crystal	symmetry	functional	result
CuHfSi	P4/nmm	r²SCAN	mean Bader charge (Hf) 1.42 e; mean Bader charge (Cu) -0.29 e; mean Bader charge (Si) -1.13 e
NaPtRbS<sub>2</sub>	Cmc2<sub>1</sub>	r²SCAN	electron effective mass 0.77 electron masses
LaAu4Pd	F-43m	PBEsol	volume 19 Å³ per atom
molybdenum ditelluride	P6<sub>3</sub>mc	r2SCAN+rVV10	nearest neighbours (Mo–Te) 2.72 Å